First-principles data

Crystal & Symmetry & Theory & Result \\
\hline
As2S5 & C2/c & r2SCAN+rVV10 & EFG V_zz (As) -16.7 ×10²¹ V/m²; As-site field-gradient asymmetry parameter 0.17; magnitude of C_Q(As) 126 MHz; highest nuclear quadrupole resonance frequency of arsenic 63.1 MHz \\
Ta₃MoCo₂ & Fmm2, No. 42 & DFT (r2SCAN) & EFG V_zz (Mo) -1.66 ×10²¹ V/m²; Mo-site field-gradient asymmetry parameter 0.64; magnitude of C_Q(Mo) 0.881 MHz; highest nuclear quadrupole resonance frequency of molybdenum 0.247 MHz; EFG V_zz (Co) 1.33 ×10²¹ V/m²; Co-site field-gradient asymmetry parameter 0.30 \\
Ba6Bi2SbP & P21/c & r2SCAN+rVV10 & EFG V_zz (Bi) -14.2 ×10²¹ V/m²; Bi-site field-gradient asymmetry parameter 0.50; magnitude of C_Q(Bi) 145 MHz; highest nuclear quadrupole resonance frequency of bismuth 23.6 MHz; EFG V_zz (Sb) 7.86 ×10²¹ V/m²; Sb-site field-gradient asymmetry parameter 0.39 \\
C₃₂H₂₄Cl₂Cu₂N₄O₆ & P1̄, No. 2 & r2SCAN+rVV10 & EFG V_zz (Cu) -14.1 ×10²¹ V/m²; Cu-site field-gradient asymmetry parameter 0.58; magnitude of C_Q(Cu) 74.9 MHz; highest nuclear quadrupole resonance frequency of copper 39.5 MHz; EFG V_zz (Cl) 4.87 ×10²¹ V/m²; Cl-site field-gradient asymmetry parameter 0.76 \\
Fe₂PdP & Cmcm, No. 63 & DFT (r2SCAN) & EFG V_zz (Fe) 2.40 ×10²¹ V/m²; Fe-site field-gradient asymmetry parameter 0.26; EFG V_zz (P) 4.09 ×10²¹ V/m²; P-site field-gradient asymmetry parameter 0.52 \\
CsTlNiI₄ & P2₁/m, No. 11 & r2SCAN+U+rVV10 & EFG V_zz (Cs) 3.02 ×10²¹ V/m²; Cs-site field-gradient asymmetry parameter 0.51; magnitude of C_Q(Cs) 0.250 MHz; highest nuclear quadrupole resonance frequency of cesium 0.052 MHz; EFG V_zz (Tl) -5.92 ×10²¹ V/m²; Tl-site field-gradient asymmetry parameter 0.80 \\
Gd₃Ag₃Ge₂Si & P6̄2m, No. 189 & DFT (r2SCAN) & EFG V_zz (Ge) -8.22 ×10²¹ V/m²; Ge-site field-gradient asymmetry parameter 0.02; magnitude of C_Q(Ge) 39.0 MHz; highest nuclear quadrupole resonance frequency of germanium 6.50 MHz; EFG V_zz (Si) 1.96 ×10²¹ V/m²; Si-site field-gradient asymmetry parameter 0.05 \\
K₂PbCl₄F₂ & C2/m, No. 12 & r2SCAN+rVV10 & EFG V_zz (Cl) 16.9 ×10²¹ V/m²; Cl-site field-gradient asymmetry parameter 0.04; magnitude of C_Q(Cl) 33.3 MHz; highest nuclear quadrupole resonance frequency of chlorine 16.7 MHz; EFG V_zz (F) 12.8 ×10²¹ V/m²; F-site field-gradient asymmetry parameter 0.05 \\
Zr₂CuAuGa₂ & P3m1, No. 156 & DFT (r2SCAN) & EFG V_zz (Cu) -0.52 ×10²¹ V/m²; Cu-site field-gradient asymmetry parameter 0.00; magnitude of C_Q(Cu) 2.75 MHz; highest nuclear quadrupole resonance frequency of copper 1.37 MHz \\
Ag₃Sc₂SnSe₆ & C2/m, No. 12 & DFT (r2SCAN) & EFG V_zz (Sc) 0.30 ×10²¹ V/m²; Sc-site field-gradient asymmetry parameter 0.52; magnitude of C_Q(Sc) 1.61 MHz; highest nuclear quadrupole resonance frequency of scandium 0.335 MHz; EFG V_zz (Sn) -0.35 ×10²¹ V/m²; Sn-site field-gradient asymmetry parameter 0.82 \\
CsIn₇S₉ & Pmmn, No. 59 & r2SCAN+rVV10 & EFG V_zz (Cs) 9.21 ×10²¹ V/m²; Cs-site field-gradient asymmetry parameter 0.43; magnitude of C_Q(Cs) 0.764 MHz; highest nuclear quadrupole resonance frequency of cesium 0.161 MHz \\
Y₂FeIrSi₂ & P4̄m2, No. 115 & DFT (r2SCAN) & EFG V_zz (Y) -1.58 ×10²¹ V/m²; Y-site field-gradient asymmetry parameter 0.51 \\
SrZnCl₄ & I4₁/a, No. 88 & r2SCAN+rVV10 & EFG V_zz (Sr) -0.38 ×10²¹ V/m²; Sr-site field-gradient asymmetry parameter 0.00; magnitude of C_Q(Sr) 2.81 MHz; highest nuclear quadrupole resonance frequency of strontium 0.469 MHz; EFG V_zz (Zn) 2.38 ×10²¹ V/m²; Zn-site field-gradient asymmetry parameter 0.00 \\
SbTeAt & P3m1, No. 156 & r2SCAN+rVV10 & EFG V_zz (At) 42.2 ×10²¹ V/m²; At-site field-gradient asymmetry parameter 0.00 \\
La₆FeTe₂ & P6̄2m, No. 189 & r2SCAN+rVV10 & EFG V_zz (Fe) 1.67 ×10²¹ V/m²; Fe-site field-gradient asymmetry parameter 0.76; EFG V_zz (Te) -6.22 ×10²¹ V/m²; Te-site field-gradient asymmetry parameter 0.02 \\
Ca₂CuO₂Cl & R3̄m, No. 166 & DFT (r2SCAN) & EFG V_zz (Cl) 1.81 ×10²¹ V/m²; Cl-site field-gradient asymmetry parameter 0.00; magnitude of C_Q(Cl) 3.58 MHz; highest nuclear quadrupole resonance frequency of chlorine 1.79 MHz \\
Pr₂Ni₂In & P4/mbm, No. 127 & DFT (r2SCAN) & EFG V_zz (Ni) 5.71 ×10²¹ V/m²; Ni-site field-gradient asymmetry parameter 0.07; magnitude of C_Q(Ni) 22.4 MHz; highest nuclear quadrupole resonance frequency of nickel 11.2 MHz; EFG V_zz (In) 6.32 ×10²¹ V/m²; In-site field-gradient asymmetry parameter 0.00 \\
ScMoMn₄ & F4̄3m, No. 216 & DFT (r2SCAN) & EFG V_zz (Sc) 0.72 ×10²¹ V/m²; Sc-site field-gradient asymmetry parameter 0.91; magnitude of C_Q(Sc) 3.81 MHz; highest nuclear quadrupole resonance frequency of scandium 0.744 MHz; EFG V_zz (Mo) 1.26 ×10²¹ V/m²; Mo-site field-gradient asymmetry parameter 0.10 \\
ZnSn₂Se₄ & C2, No. 5 & r2SCAN+rVV10 & EFG V_zz (Zn) -2.83 ×10²¹ V/m²; Zn-site field-gradient asymmetry parameter 0.68; magnitude of C_Q(Zn) 8.34 MHz; highest nuclear quadrupole resonance frequency of zinc 2.33 MHz \\
Cd₂AuPuO₆ & C2/m, No. 12 & r2SCAN+U & EFG V_zz (Cd) -7.78 ×10²¹ V/m²; Cd-site field-gradient asymmetry parameter 0.94 \\
NbSe₃ & P2₁/m, No. 11 & r2SCAN+rVV10 & EFG V_zz (Nb) 5.98 ×10²¹ V/m²; Nb-site field-gradient asymmetry parameter 0.21; magnitude of C_Q(Nb) 46.3 MHz; highest nuclear quadrupole resonance frequency of niobium 7.69 MHz \\
Y₃Mg₃IrPdCu & P6̄, No. 174 & DFT (r2SCAN) & EFG V_zz (Y) 4.49 ×10²¹ V/m²; Y-site field-gradient asymmetry parameter 0.60; EFG V_zz (Mg) -0.55 ×10²¹ V/m²; Mg-site field-gradient asymmetry parameter 0.43; magnitude of C_Q(Mg) 2.65 MHz; highest nuclear quadrupole resonance frequency of magnesium 0.767 MHz \\
YPtGe₂ & Cmcm, No. 63 & DFT (r2SCAN) & EFG V_zz (Y) 3.43 ×10²¹ V/m²; Y-site field-gradient asymmetry parameter 0.16 \\
Y₂CoP & P2₁/m, No. 11 & DFT (r2SCAN) & EFG V_zz (Co) -3.59 ×10²¹ V/m²; Co-site field-gradient asymmetry parameter 0.63; magnitude of C_Q(Co) 36.4 MHz; highest nuclear quadrupole resonance frequency of cobalt 7.48 MHz; EFG V_zz (P) 0.84 ×10²¹ V/m²; P-site field-gradient asymmetry parameter 0.50 \\
La₆CoIn₂ & C2/m, No. 12 & DFT (r2SCAN) & EFG V_zz (Co) 9.30 ×10²¹ V/m²; Co-site field-gradient asymmetry parameter 0.00; magnitude of C_Q(Co) 94.5 MHz; highest nuclear quadrupole resonance frequency of cobalt 20.2 MHz; EFG V_zz (In) 0.38 ×10²¹ V/m²; In-site field-gradient asymmetry parameter 0.08 \\
Ta₄Nb₃Ru & P4/mmm, No. 123 & DFT (r2SCAN) & EFG V_zz (Ru) -8.57 ×10²¹ V/m²; Ru-site field-gradient asymmetry parameter 0.00; magnitude of C_Q(Ru) 95.3 MHz; highest nuclear quadrupole resonance frequency of ruthenium 28.6 MHz \\
C₈H₆Cl₂CuN₂ & C2/m, No. 12 & r2SCAN+rVV10 & EFG V_zz (Cu) -10.5 ×10²¹ V/m²; Cu-site field-gradient asymmetry parameter 0.36; magnitude of C_Q(Cu) 55.6 MHz; highest nuclear quadrupole resonance frequency of copper 28.4 MHz; EFG V_zz (N) -6.05 ×10²¹ V/m²; N-site field-gradient asymmetry parameter 0.38 \\
CaSc₅Ag₆ & Immm, No. 71 & DFT (r2SCAN) & EFG V_zz (Ca) -0.34 ×10²¹ V/m²; Ca-site field-gradient asymmetry parameter 0.82; magnitude of C_Q(Ca) 0.338 MHz; highest nuclear quadrupole resonance frequency of calcium 0.067 MHz \\
Tl₂UO₂S₂ & C2/m, No. 12 & r2SCAN+rVV10 & EFG V_zz (Tl) -12.3 ×10²¹ V/m²; Tl-site field-gradient asymmetry parameter 0.20; EFG V_zz (U) 47.9 ×10²¹ V/m²; U-site field-gradient asymmetry parameter 0.65; EFG V_zz (O) 0.69 ×10²¹ V/m²; O-site field-gradient asymmetry parameter 0.44 \\
RbY₂AgS₄ & Cmcm, No. 63 & r2SCAN+rVV10 & EFG V_zz (Rb) 1.31 ×10²¹ V/m²; Rb-site field-gradient asymmetry parameter 0.66; magnitude of C_Q(Rb) 4.23 MHz; highest nuclear quadrupole resonance frequency of rubidium 2.27 MHz; EFG V_zz (Ag) -4.05 ×10²¹ V/m²; Ag-site field-gradient asymmetry parameter 0.62 \\
Na₃PdIn₃O₈ & R3̄m, No. 166 & DFT (r2SCAN) & EFG V_zz (Na) -0.67 ×10²¹ V/m²; Na-site field-gradient asymmetry parameter 0.28; magnitude of C_Q(Na) 1.70 MHz; highest nuclear quadrupole resonance frequency of sodium 0.858 MHz; EFG V_zz (In) 8.71 ×10²¹ V/m²; In-site field-gradient asymmetry parameter 0.15 \\
SrS₃ & Aea2, No. 41 & r2SCAN+rVV10 & EFG V_zz (Sr) -4.55 ×10²¹ V/m²; Sr-site field-gradient asymmetry parameter 0.47; magnitude of C_Q(Sr) 33.5 MHz; highest nuclear quadrupole resonance frequency of strontium 5.49 MHz \\